Within GGA-PBEsol, Ag2 Pd1 Sn1 [P3m1, No. 156] (remark: doubtful) is found to have an average Fermi velocity of 7.850 10⁵ m/s.